Calculated properties

Calculations on tetragonal Ce2RuAlO6 (space group P4/mmm) with DFT (PBEsol) yield a cell volume V (Z = 1) of 111.4 Å³. Calculations on tetragonal tin antimonide (space group I-4m2) with MACE-MPA-0 (machine-learned potential) yield a volume of the unit cell (Z = 2) of 113.9 Å³. Calculations on tetragonal Na2La2NCl5 (space group I4/mmm) with PBEsol+D3(BJ) yield a unit cell volume (20 atoms) of 519.1 Å³. Calculations on rhombohedral Zr3Ru4In (space group R-3m) with DFT (r2SCAN) yield a cell volume (hexagonal axes, Z = 3) of 408.0 Å³ and a volume per atom of 17.00 Å³. With SevenNet-0 (machine-learned potential), we obtain for hexagonal Ti2Se (space group P6_3/mmc) a unit cell volume of 109.0 Å³ and a number of formula units Z of 2. Calculations on triclinic C9H5N (space group P-1) with r2SCAN+D4 yield a conventional cell volume of 328.7 Å³, a number of formula units Z of 2 and a volume per atom of 10.96 Å³. With r2SCAN+rVV10, we obtain for trigonal NiAlSi2 (space group P3m1) a unit cell volume (Z = 18) of 1100 Å³. Calculations on P4Te3 (space group R-3m) with hybrid DFT (HSE06) (remark: doubtful: it relaxed to a cell whose proportions differ from the given one's by over 8%) yield a volume of the conventional unit cell (hexagonal axes, 21 atoms) of 479.0 Å³. With DFT (PBEsol), we obtain for hexagonal WO3 (space group P6/mmm) a unit cell volume of 177.8 Å³ and a number of formula units Z of 3. With r2SCAN+rVV10, we obtain for orthorhombic Rb2LiVSe4 (space group Fddd) a conventional cell volume of 1919 Å³ and a number of formula units Z of 8. Calculations on cubic Au4Ca4Bi3Sb (space group P-43m) with DFT (r2SCAN) yield a volume of the unit cell (Z = 1) of 324.3 Å³. Calculations on monoclinic Zr3Ti6CN2 (space group C2/m) with DFT (r2SCAN) yield a unit-cell volume of 369.1 Å³ and a number of atoms in the cell of 24. Calculations on rhombohedral SnGeSSe (space group R3m) with PET-OMat-S (machine-learned potential) yield a cell volume V (hexagonal axes, 12 atoms) of 296.6 Å³. With DFT (r2SCAN), we obtain for Zr2Mo3C5 (space group P-6m2) a volume of the conventional unit cell of 112.3 Å³ and a number of atoms in the cell of 10. Calculations on tetragonal BaCu2O2 (space group I4_1/amd) with hybrid DFT (HSE06) yield a unit-cell volume (Z = 4) of 332.8 Å³. With SevenNet-l3i5 (machine-learned potential), we obtain for orthorhombic CoFe (space group Imma) a unit cell volume of 92.13 Å³ and a number of atoms in the cell of 8. Calculations on tetragonal SrPt2AlGe (space group P4/nmm) with DFT (r2SCAN) yield a cell volume V (Z = 2) of 196.3 Å³. Calculations on rhombohedral Ba2LaRuO6 (space group R-3) with optPBE-vdW yield a unit cell volume (hexagonal axes) of 480.7 Å³ and a number of formula units Z of 3. Calculations on C10CdMn2O10 (space group P-1) with r2SCAN+rVV10 yield a cell volume of 332.0 Å³ and a number of atoms in the cell of 23. Calculations on orthorhombic TlTaF8 (space group Amm2) with DFT (PBEsol) yield a cell volume of 274.8 Å³ and a number of formula units Z of 2. With r2SCAN+rVV10, we obtain for monoclinic InSiPS2 (space group P2) a unit cell volume (Z = 2) of 228.6 Å³ and a volume per atom of 22.86 Å³. Calculations on tetragonal ordered Sn0.75Ge0.25 (space group P-4m2) with SevenNet-l3i5 (machine-learned potential) yield a volume of the unit cell of 130.3 Å³ and a number of atoms in the cell of 4. With DFT (r2SCAN), we obtain for cubic Hg3Tl (space group Pm-3m) a cell volume of 109.3 Å³ and a number of atoms in the cell of 4. With hybrid DFT (HSE06), we obtain for tetragonal InBN2 (space group I-42d) a cell volume of 152.4 Å³, a number of formula units Z of 4 and a volume per atom of 9.525 Å³.